Simulation summary

BaVO2(PO4) (P21/c); DFT (r2SCAN); heat capacity per unit mass at constant volume and 298 K: 0.490 J g⁻¹ K⁻¹
film of Ni(111) on LaOCl(001); r2SCAN+rVV10 (remark: this method failed a lab check: a work of adhesion's change between two substrates); W$_{sep}$: 0.630 J m-2; work of adhesion (limited to the metal's work of cohesion): 0.628 J m-2; Young's contact angle: 138 deg
LiSrHg2F8 (P-1); DFT (r2SCAN); mercury 5d occupation number per atom: 9.7; occupied Hg 5d band center relative to the Fermi level: -4.47 eV; fluorine 2p occupation number per atom: 5.7; occupied F 2p band center relative to the Fermi level: -2.42 eV
monoclinic ZrO2 (P21/c), N on O's site next to Y on Zr's site; DFT (r2SCAN); E(d = 4.63 Å) − E(nearest pair) for q = -2 (lowest found): -0.17 eV; E(d = 4.94 Å) − E(nearest pair) for q = -2 (lowest found): -0.21 eV
As$_{4}$Cs$_{2}$SiZn$_{3}$ (C222); hybrid DFT (HSE06); calculated minimum direct band gap: 0.79 eV; calculated band gap with SOC: 0.71 eV
ScPt(110)/BaSe$_{3}$(101) contact; r2SCAN+rVV10 with HSE06 band edges (remark: this method failed a lab check: a barrier's change between two metals on one substrate); φ$_{Bn}$: 0.951 eV; φ$_{Bp}$: 0.906 eV
AtCl$_{2}$Gd (C2/m); r2SCAN+rVV10; Gd–Cl nearest-neighbor distance: 2.67 Å; Gd–At nearest-neighbor distance: 3.14 Å
lanthanum copper magnesium sulfide LaCuMg$_{2}$S$_{4}$ (Cmcm), p-type conduction; HSE06 + spin-orbit coupling; maximum PF/τ at 300 K: 7.7 ×10¹⁰ W/(m K² s); maximum PF/τ at 600 K: 18 ×10¹⁰ W/(m K² s); maximum PF/τ at 900 K: 30 ×10¹⁰ W/(m K² s)
PtSc deposited on a-ZrO$_{2}$; DFT (r2SCAN) (remark: a learned potential made the glass); work function of the separated electrode: 3.212 eV; unrelaxed work of separation: 3.244 J m-2
rhodium monotelluride (RhTe) (P6$_{3}$/mmc); DFT (r2SCAN); electron-phonon coupling parameter λ$_{ep}$: 0.64; proportion of the total e-ph coupling strength λ carried by the three lowest-lying branches: 44 %; superconducting critical temperature T$_{c}$: 2.5 K; anisotropic superconducting transition temperature: 3.1 K; superconducting transition temperature from the McMillan formula: 2.7 K; Allen-Dynes superconducting critical temperature: 2.8 K
Mg$_{2}$Pb$_{3}$S$_{3}$Se$_{2}$ (R$\bar{3}$m), -2% biaxial strain parallel to (10$\bar{1}$0); r2SCAN+rVV10+SOC; calculated minimum direct band gap: 0.697 eV
CuIn2PSe2 (I-4m2), (001) surface; r2SCAN+rVV10; surface energy σ: 0.38 J m-2